Calculated properties

Ga₂Al₂As₂O₉ (Pbam), Er substituting for As, at the chemical potential limit most favorable to the defect
functional: r2SCAN with HSE06 band edges
formation energy with Fermi level in mid gap: 1.23 eV

CaHf(SO₄)₃ (R3c)
functional: DFT-r2SCAN
mean phonon frequency (Ca): 234 cm-1
mean phonon frequency (Hf): 161 cm-1
mean phonon frequency (S): 699 cm-1
mean phonon frequency (O): 504 cm-1

Ba₃Y₂Zr₂Si₁₆N₂₈ (P3m1)
functional: DFT-r2SCAN
volume: 11.9 Å³/atom

RbSrMnCl5 (C2/c)
functional: r2SCAN+U+rVV10
electron mass (at 12° from c): 0.50 m_e
electron mass (across that direction): 0.45 m_e

ordered In₀.₈Al₀.₂As (R3m)
functional: DFT-r2SCAN
energy of formation: -0.42 eV/atom

Ag₃Sb₄F₂₄ (I4̄3d), 121Sb Mössbauer parameters
functional: DFT-r2SCAN
isomer shift against InSb (Sb): 9.84 mm/s
quadrupole coupling (Sb): 0.28 mm/s
field gradient Vzz (Sb): -0.63 ×10²¹ V/m²
field gradient's asymmetry (Sb): 0.00

CaTa₂O(P₄O₁₃)(P₂O₇) (C2/m), H interstitial
functional: r2SCAN with HSE06 band edges
remark: further charges may be stable
emission width at 300 K (hole capture at charge 0): 0.78 eV

Na₃Ba₂USe₆ (C2/m)
functional: r2SCAN+rVV10
calculated least direct gap: 1.41 eV
calculated band gap with spin-orbit coupling: 1.19 eV

Sc₂Fe₃Al (P6₃/mmc)
functional: DFT-r2SCAN
log moment slope with log volume: 1.10
hydrostatic bulk modulus: 103 GPa

Na3AgBr4 (Pm-3m)
functional: r2SCAN+rVV10
energy above hull: 6 meV/atom
cohesive energy: 3.02 eV/atom
density: 4.13 g/cm³

Mo₂Al₃ (I4/mmm)
functional: DFT (LDA)
density of states within about 0.2 eV of the Fermi level: 0.526 states/eV per atom

YPuO₅ (C2/c)
functional: r2SCAN+U
sizes of spin moments (with spin-orbit coupling, Pu): 0.99 μB

RhAuZn₂ (P4/mmm)
functional: DFT-r2SCAN
nearest neighbours (Au–Zn): 2.67 Å
nearest neighbours (Rh–Zn): 2.67 Å

In0.1875Al0.125Ga0.6875As/Al0.25Ga0.75As on GaAs(001)
functional: HSE06 + SOC
electron barrier from the first layer into the second: 0.236 eV
hole barrier from the first layer into the second: 0.158 eV
calculated first layer's gap: 1.23 eV
calculated second layer's gap: 1.62 eV

KLiBeTe₂ (P3m1)
functional: LDA+U
lowest optical phonon at the zone centre (negative if imaginary): 58.22 cm⁻¹
mean electronic relative permittivity: 5.736
long-wavelength refractive index (mean over directions): 2.395
birefringence (extraordinary less ordinary index): -0.176

BaNdZn₃GaO₇ (P6₃mc)
functional: DFT-r2SCAN
remark: has imaginary modes
most imaginary phonon frequency: -95 cm-1
highest phonon frequency: 694 cm-1

ordered Ca₃BiAs₀.₅P₀.₅ (P2₁/c), As monovacancy
functional: r2SCAN+rVV10 with HSE06 band edges
emission width at 300 K (electron capture at charge +2): 0.30 eV

CaAu₂Zn₃ (P6/mmm)
functional: DFT-r2SCAN
nearest neighbours (Au–Zn): 2.60 Å
nearest neighbours (Ca–Au): 3.17 Å

K₂HgTeSe (P2₁/m)
functional: r2SCAN+rVV10
electron mass (along b): 0.15 m_e
electron mass (at 21° from [101]): 0.51 m_e
electron mass (at 7° from [10−1]): 3.2 m_e

ordered Hf₀.₅Zr₀.₅O₂ (Pc), Sc–H defect pair (Sc_Hf–Hᵢ), long-range-ordered alloy
functional: DFT-HSE06
metastable transition level above valence band (0/-1): 5.42 eV
metastable transition level below conduction band (0/-1): 0.16 eV
metastable transition level above valence band (-1/-2): 3.01 eV
metastable transition level below conduction band (-1/-2): 2.57 eV

Zr2Ru5InSi2 (P4/mbm)
functional: DFT-r2SCAN
permittivity at 633 nm (ε1): 13
permittivity at 633 nm (ε2): 23

Ti₅MoC₆ (C2/m)
functional: DFT-r2SCAN
elastic constant (C46): 14.7 GPa

P-6m2 MoP(10-11) on I-4 BPO4(100)
functional: r2SCAN+rVV10 with HSE06 band edges
remark: this method failed a lab check: a barrier's change between two metals on one substrate
electron barrier: 1.61 eV
hole barrier: 8.03 eV

BiCdO₂Cl (P2₁/m)
functional: r2SCAN+rVV10
energy above hull: 0.0 meV/atom
cohesive energy: 3.61 eV/atom
density: 6.97 g/cm³
formation energy with spin-orbit coupling: -1.353 eV/atom